DFT results

* C28H28CuN14 (P-1, no. 2): r2SCAN+rVV10 K 15.8 GPa